According to PBEsol, a Rb2PBr5(100) slab (space group I4mm) (11.6 Å thin film) has a surface energy σ of 0.11 J m-2. According to r2SCAN, a NaSr3SbO6(10-1) slab (space group C2/c) has a surface energy σ of 0.85 J m-2. According to HSE06, an YPt2Sn(10-10) slab (space group P6_3/mmc) (11.7 Å thin film) (remark: doubtful: it includes the strain energy of another functional's geometry) has a surface energy σ of 1.73 J m-2. According to r2SCAN, the (331) surface of AgAuZn2 (space group Fm-3m) has a surface energy σ of 1.01 J m-2. According to r2SCAN, a ZrCuGa2(111) slab (space group P4/mmm) has a surface energy σ of 1.68 J m-2. According to r2SCAN, a CaFeOSe(001) slab (space group Pnma) (outermost layer Ca, subsurface Se) has a surface energy σ of 0.70 J m-2. At the r2SCAN level, a BiScO3(01-12) slab (space group R3c) shows a surface energy σ of 0.75 J m-2. According to r2SCAN, the (10-14) surface of Dy3Ir7B2 (space group R-3m) has a surface energy σ of 1.99 J m-2.